{"compound": "orthorhombic silicon monophosphide", "space_group": "Cmc21, no. 36", "method": "r2SCAN and r2SCAN+rVV10", "highest polar longitudinal frequency [cm-1]": 553}
{"compound": "LaBO3 (100)/WSe2 (0001) heterojunction, coincidence cell 2", "method": "r2SCAN+rVV10 with HSE06 band edges", "valence offset (film less substrate) [eV]": -1.85, "conduction offset (film less substrate) [eV]": 3.47}
{"compound": "monoclinic Co2CaSi4O12", "space_group": "C2, no. 5", "method": "r2SCAN+U", "net magnetic moment [μB per atom]": 0.00}
{"compound": "Cs3SrSn2Br9", "space_group": "P-3m1", "method": "r2SCAN+rVV10", "nearest neighbours (Sn–Br) [Å]": 2.89, "nearest neighbours (Sr–Br) [Å]": 2.96, "nearest neighbours (Cs–Br) [Å]": 4.11}
{"compound": "monoclinic Al7Ni2Nb2Ta", "space_group": "Cm, no. 8", "method": "r2SCAN", "volume [Å³ per atom]": 15.0}
{"compound": "townendite (ZrNa8Si6O18)", "method": "HSE06", "calculated band gap [eV]": 6.29}
{"compound": "hexagonal RhV3Nb2", "space_group": "P63/mmc, no. 194", "method": "r2SCAN", "remark": "metallic, and in good metals electrons carry most of the heat", "bulk over shear modulus": 2.62, "longitudinal sound speed [km/s]": 6.34, "transverse sound speed [km/s]": 3.19, "mean sound speed [km/s]": 3.58, "Debye temperature [K]": 430, "minimum lattice thermal conductivity [W/(m K)]": 1.2}
{"compound": "rhombohedral barium fluorogermanate", "space_group": "R-3m, no. 166", "system": "arsenic-on-germanium substitution (As(Ge))", "method": "DD-RSH-CAM", "transition level above valence band (+1/-1) [eV]": 8.79, "transition level below conduction band (+1/-1) [eV]": 4.09}
{"compound": "rhombohedral strontium orthovanadate", "space_group": "R-3m, no. 166", "method": "r2SCAN", "mean electronic permittivity": 3.59}
{"compound": "ZnNi3O4", "space_group": "Pm-3m", "method": "HSE06", "calculated least direct gap [eV]": 3.66, "density [g/cm³]": 6.85, "energy above competing phases [meV/atom]": 36}
{"compound": "Li(O2)4", "space_group": "R-3m", "method": "r2SCAN+rVV10", "electrons per atom (filled shells, O 2p)": 3.9, "band centre from the Fermi level (filled shells, O 2p) [eV]": -6.19}
{"compound": "cubic La27CsAs26", "space_group": "Pm-3m, no. 221", "method": "r2SCAN+rVV10", "formation energy [eV per atom]": -1.42}
{"compound": "trigonal Al3CuRh2", "space_group": "P-3m1, no. 164", "method": "PET-OMat-S (machine-learned potential)", "lowest optical phonon at the zone centre (negative if imaginary) [cm⁻¹]": 105.1}
{"compound": "EuAl2Cl8", "space_group": "P2/c", "method": "r2SCAN+rVV10", "net magnetic moment [μB per atom]": 0.64}
{"compound": "hexagonal CuNbMg14", "space_group": "P-6m2, no. 187", "method": "r2SCAN", "mean Bader basin volume (Mg) [Å³]": 15.2, "mean Bader basin volume (Nb) [Å³]": 81.5, "mean Bader basin volume (Cu) [Å³]": 40.3}
{"compound": "tetragonal IrLaAs", "space_group": "I41md, no. 109", "system": "-2% biaxial strain parallel to (100)", "method": "r2SCAN", "density of states within about 0.2 eV of the Fermi level [states/eV per atom]": 0.590, "energy relative to the unstrained cell [meV/atom]": 10.15, "mean in-plane stress, positive in tension [GPa]": -3.707}
{"compound": "triclinic BaMoB2O6", "space_group": "P-1, no. 2", "method": "r2SCAN+U", "elastic constant (C11) [GPa]": 262, "elastic constant (C12) [GPa]": 79.1, "elastic constant (C13) [GPa]": 79.6, "elastic constant (C22) [GPa]": 236, "elastic constant (C23) [GPa]": 79.2, "elastic constant (C33) [GPa]": 88.2}
{"compound": "delafossite copper aluminum dioxide", "space_group": "R-3m, no. 166", "system": "-1% biaxial strain parallel to (11-20)", "method": "mBJ", "calculated band gap [eV]": 2.26}
{"compound": "tetragonal Ir5TaSc4", "space_group": "P4/mmm, no. 123", "method": "r2SCAN", "electrons per atom (filled shells, Sc 3d)": 1.9, "band centre from the Fermi level (filled shells, Sc 3d) [eV]": -3.19, "electrons per atom (filled shells, Ta 5d)": 3.8, "band centre from the Fermi level (filled shells, Ta 5d) [eV]": -4.15, "electrons per atom (filled shells, Ir 5d)": 8.0, "band centre from the Fermi level (filled shells, Ir 5d) [eV]": -3.45}
{"compound": "tetragonal FeTa4P(110) surface", "space_group": "P4/mcc, no. 124", "system": "half a plane of Ta termination above Ta, FeP, Ta, 2 Ta and Ta", "method": "r2SCAN", "moment within spheres of topmost atoms (Fe) [μB]": 0.44}
{"compound": "Fr2CuCl5", "space_group": "P4/mmm", "method": "r2SCAN", "lowest optical phonon at the zone centre (negative if imaginary) [cm⁻¹]": 38.86}
{"compound": "cubic YLa3O6", "space_group": "Ia-3, no. 206", "method": "HSE06 with spin-orbit coupling where it matters, over all directions", "mean electron effective mass [electron masses]": 0.63}
{"compound": "hexagonal SnZnCa", "space_group": "P63mc, no. 186", "system": "neutral calcium-site vacancy (V(Ca)), Ca-rich", "method": "r2SCAN", "unrelaxed formation energy [eV]": 2.40}
{"compound": "trigonal InTiZrN(0001) surface", "space_group": "P-3m1, no. 164", "system": "In termination above Zr", "method": "r2SCAN", "work function [eV]": 3.98}
{"compound": "orthorhombic Sr2PN3", "space_group": "Cmce, no. 64", "system": "n-type conduction", "method": "r2SCAN+SOC", "Seebeck coefficient at 300 K (doping 1e+18 per cm³) [μV/K]": -439, "Seebeck coefficient at 300 K (doping 1e+19 per cm³) [μV/K]": -248, "Seebeck coefficient at 300 K (doping 1e+20 per cm³) [μV/K]": -110, "Seebeck coefficient at 300 K (doping 1e+21 per cm³) [μV/K]": -42}
{"compound": "orthorhombic Cu12Sb3AsS16", "space_group": "Amm2, no. 38", "method": "r2SCAN", "states at the Fermi level per eV per atom of its element (Cu 3d)": 0.091, "states at the Fermi level per eV per atom of its element (Sb 5s)": 0.049, "states at the Fermi level per eV per atom of its element (Sb 5p)": 0.007, "states at the Fermi level per eV per atom of its element (As 4s)": 0.049, "states at the Fermi level per eV per atom of its element (As 4p)": 0.006, "states at the Fermi level per eV per atom of its element (S 3p)": 0.096}
{"compound": "YIn2", "space_group": "Imma", "method": "r2SCAN", "wavelength (dip in reflectance) [nm]": 740, "reflectance (dip in reflectance) [%]": 50}
{"compound": "trigonal MnZnSe2", "space_group": "P3m1, no. 156", "method": "HSE06", "calculated band gap [eV]": 2.57}
{"compound": "alpha-CF4", "space_group": "C2/c", "system": "at 4 GPa", "method": "TASK", "calculated band gap [eV]": 13.52}
{"compound": "tetragonal Sn2ZnPtBa", "space_group": "P4/nmm, no. 129", "method": "r2SCAN", "states at Fermi level with spin-orbit coupling [per eV per atom]": 0.38}
{"compound": "C7H7ClCuNO2", "space_group": "P21/c", "method": "r2SCAN+SOC", "valence spin splitting [meV]": 0.00, "valence spin splitting coefficient α [eV Å]": 0.00, "conduction spin splitting [meV]": 0.00, "conduction spin splitting coefficient α [eV Å]": 0.00}
{"compound": "rhombohedral InHgPSe", "space_group": "R3m, no. 160", "method": "HSE06", "calculated least direct gap [eV]": 0.60, "calculated band gap with spin-orbit coupling [eV]": 0.50}